Compound, Space group, System, Theory, Result
Pd3AuSn, -, "(001) film, about 9 Å thick (on the ordered crystal's own axes), with Ag for the outermost Sn", DFT-HSE06, computed bandgap 0.00 eV
Ag3AuZn2, C2/m, -, DFT-r2SCAN, unscreened Drude plasma energy 7.38 eV; lowest bare plasma energy over all polarisations 6.49 eV; −ε_1/ε_2 at 633 nm 2.4; solar absorptance of an opaque sample 16 %; T_lum (film thickness 10 nm) 40 %; energy width ΔE of the hyperbolic window 0.00 eV